SevenNet-0 (machine-learned potential) gives hR24-tungsten triboride a volume of the conventional unit cell (hexagonal axes, Z = 6) of 224.2 Å³ and a volume per atom of 9.340 Å³.

r²SCAN+U gives HgMnTe3O12 in P2 a cell volume V of 231.7 Å³ and a number of atoms in the cell of 17.

PET-MAD-S 1.6 (machine-learned potential) gives HfTa₅N₆ in #187 a unit cell volume (Z = 1) of 128.9 Å³.

r²SCAN gives GaAlP2 in Cm a volume of the unit cell of 488.9 Å³, a number of formula units Z of 6 and a volume per atom of 20.37 Å³.

r²SCAN predicts that NaAgCu₂Se₂ in #164 has a conventional cell volume of 112.9 Å³ and a number of atoms in the cell of 6.

MACE-MPA-0 (machine-learned potential) gives NiFe in #69 a cell volume V (32 atoms) of 367.2 Å³.

r²SCAN gives Er2NiGa3 in Cm a cell volume V of 221.3 Å³ and a number of atoms in the cell of 12.

N12 gives Hf3Pt in Cmcm a cell volume of 319.7 Å³, a number of formula units Z of 4 and a volume per atom of 19.98 Å³.